DFT results

At the r2SCAN level, the (10-10) face of Y4GeN3 in P63/mmc, No. 194 (outermost layer Y2GeN2, subsurface Y4N2) shows a γ_surf of 1.84 J/m^2.
At the r2SCAN level, the (10-10) face of kappa-phase Mo4Zr9B (outermost layer 2 Zr, subsurface 2 Zr and B) shows a γ_surf of 2.00 J/m^2.